First-principles data

When tetragonal MnPb$_{2}$O$_{4}$ (space group P-42$_{1}$c, no. 114) is calculated with r2SCAN+U, the net spin moment is 0.0 μ_B/atom. We ran r²SCAN on Sc2RuGa3 (space group P63/mmc) and found that its net spin moment is 0.1 μ_B/atom. When MnPdPtO6 (space group P-31c) is calculated with HSE06, the net spin moment is 0.3 μ_B/atom. We ran r2SCAN+rVV10 on rhombohedral Rb$_{6}$Cs$_{2}$H$_{3}$O (space group R-3m, no. 166) and found that its net spin moment is 0.1 μ_B/atom. When triclinic Pd$_{2}$NiO$_{3}$ (space group P1, no. 1) is calculated with r2SCAN+U, the net spin moment is 0.1 μ_B/atom. When the trigonal In$_{2}$Pd$_{4}$Ti$_{3}$(10-10) surface (space group P-3m1, no. 164) (7.7 Å film) is calculated with r²SCAN, the net spin moment is 0.2 μ_B/atom. When GdSb5O12 (space group R-3m) is calculated with r²SCAN, the net spin moment is 0.4 μ_B/atom. We ran r²SCAN on orthorhombic NbTaTi (space group Fmm2, no. 42) and found that its net spin moment is 0.0 μ_B/atom. We ran r²SCAN on monoclinic Cs$_{2}$LiCrC$_{6}$N$_{6}$ (space group P2$_{1}$/c, no. 14) and found that its net spin moment is 0.0 μ_B/atom. We ran r2SCAN+U on triclinic VAlO$_{3}$ (space group P-1, no. 2) and found that its net spin moment is 0.0 μ_B/atom. We ran PBEsol on L21 SnMnCu$_{2}$ (spins up-up-down-down) and found that its net spin moment is 0.0 μ_B/atom. Experiment gives SnMnCu2 (L21, Fm-3m) a saturation moment per atom of 1.03 μB (spontaneous magnetisation at 4.2 or 5 K). When tetragonal In$_{2}$TiSc (space group P4/mmm, no. 123) is calculated with r²SCAN, the net spin moment is 0.0 μ_B/atom. When hexagonal SnPt$_{2}$U (space group P6$_{3}$/mmc, no. 194) (+0.8% biaxial strain in the (0001) plane) is calculated with LDA, the net spin moment is 0.3 μ_B/atom. When rhombohedral Hf$_{3}$LaN$_{4}$ (space group R-3m, no. 166) is calculated with r²SCAN, the net spin moment is 0.0 μ_B/atom. When orthorhombic Pt$_{5}$NiFe$_{2}$ (space group Pbam, no. 55) is calculated with r²SCAN, the net spin moment is 1.2 μ_B/atom. When tetragonal Y$_{3}$C$_{5}$ (space group P4/mmm, no. 123) is calculated with r²SCAN, the net spin moment is 0.0 μ_B/atom.